Simulation summary

Task: estimate the MACE-MPA-0 (machine-learned potential) result for Fe2CoNi in Pmmm, No. 47.
Answer: cell volume 45.92 Å³ and number of formula units Z 1

Q: What does r2SCAN meta-GGA give for WPd6Cu in P4/mmm, No. 123?
A: The cell volume (Z = 1) is 116.2 Å³.

Q: What does HSE06 hybrid DFT give for Mn2Fe2HfZrSi4 in C222, No. 21?
A: The cell volume (20 atoms) is 298.7 Å³ and the volume per atom is 14.94 Å³.

Q: What does r2SCAN+rVV10 give for Ag2Cd3Cl8 in C2/m?
A: The cell volume is 628.4 Å³, the number of formula units Z is 2 and the volume per atom is 24.17 Å³.

Q: What does DFT-LDA give for AgInSe2 in I41/amd, No. 141?
A: The cell volume (16 atoms) is 343.6 Å³.

Task: estimate the PET-OMat-S (machine-learned potential) result for Sc3NiCu2 in P4/mmm, No. 123.
Answer: cell volume (6 atoms) 100.2 Å³ and volume per atom 16.70 Å³

Q: What does DFT (PBEsol) give for Mg3Zn3S5Se in P1, No. 1?
A: The cell volume (Z = 1) is 256.3 Å³ and the volume per atom is 21.36 Å³.

Q: What does DFT (PBEsol) give for CaZn3Bi2N6 in P1, No. 1?
A: The cell volume is 175.1 Å³ and the number of formula units Z is 1.

Q: What does HSE06+D3 give for LaSc3H4I8 in Imm2?
A: The cell volume (32 atoms) is 822.6 Å³ and the volume per atom is 25.71 Å³.

Q: What does DFT (PBEsol) give for BiAl3O6 in C2, No. 5?
A: The cell volume is 276.4 Å³, the number of atoms in the cell is 20 and the volume per atom is 13.82 Å³.

Task: estimate the SevenNet-0 (machine-learned potential) result for rutile NbO2.
Answer: cell volume (6 atoms) 73.32 Å³

Task: estimate the HSE06 hybrid DFT result for Cr8N in Fm-3m, No. 225.
Answer: cell volume 386.0 Å³ and number of atoms in the cell 36

Task: estimate the HSE12s+SOC result for Ti3Pd5 in P4/mmm, No. 123.
Answer: cell volume 121.8 Å³ and number of atoms in the cell 8

Q: What does PET-OMat-S (machine-learned potential) give for Zn3S2Se in P3m1, No. 156?
A: The cell volume (Z = 2) is 255.7 Å³.

Q: What does DFT (PBEsol) give for MgCd4SSe4 in Imm2, No. 44?
A: The cell volume is 540.7 Å³ and the number of formula units Z is 2.

Task: estimate the r2SCAN+U result for NiZr4(PO4)6 in Pc, No. 7.
Answer: cell volume (70 atoms) 992.6 Å³ and volume per atom 14.18 Å³

Q: What does r2SCAN-L give for TiZr5 in C2/m?
A: The cell volume is 265.5 Å³, the number of atoms in the cell is 12 and the volume per atom is 22.13 Å³.

Q: What does r2SCAN meta-GGA give for Fe7B3 in P63mc, No. 186?
A: The cell volume (Z = 2) is 191.4 Å³.

Task: estimate the PBE+D3(BJ) result for WMoS4 in P-6m2, No. 187.
Answer: cell volume 104.0 Å³ and number of atoms in the cell 6

Task: estimate the PET-OMAD-S (machine-learned potential) result for hexagonal LiO in P63/mmc, No. 194.
Answer: cell volume (8 atoms) 63.82 Å³

Task: estimate the GFN1-xTB (tight binding) result for In2Al3P5 in Imm2, No. 44.
Answer: cell volume (20 atoms) 465.5 Å³

Task: estimate the r2SCAN meta-GGA result for LiY2CuTe4 in Pmc21, No. 26.
Answer: cell volume 474.6 Å³ and number of formula units Z 2

Task: estimate the r2SCAN+rVV10 result for CsGaTe2 in C2/m, No. 12.
Answer: cell volume 642.1 Å³ and number of formula units Z 4

Q: What does r2SCAN+U give for CeGdSc2O6 in P21/m, No. 11?
A: The cell volume is 256.8 Å³ and the number of formula units Z is 2.